| Crystal | Space group | Functional | Width of Eu²⁺'s emission band at 300 K [meV] |
|---|---|---|---|
| RbNa2BO3 | #59 | a calculation of Eu²⁺'s light (r2SCAN+U ΔSCF and a learned potential's force constants) | 319 |